Simulation summary

formula; symmetry; case; method; remark; low-frequency dielectric constant; expt.
w-BN; P6₃mc, No. 186; biaxial ε∥ = -0.75%, (0001) plane; GGA-PBEsol; -; 6.7; unstrained BN (phase not stated): static permittivity 7.1 (298 K, from infrared measurement)
tetragonal copper aluminum phosphide CuAlP₄; P4₃, No. 78; -; r²SCAN; -; 11.3; -
orthorhombic gallium aluminum oxide GaAl₃O₆; Pna2₁, No. 33; -; r²SCAN; -; 12.5; -
tetragonal PbTiO₃; -; +2% biaxial strain in (001), no Poisson relaxation; GGA-PBEsol; doubtful; 109.9; unstrained PbTiO3 (P4mm): static permittivity 190 (ceramic, bulk)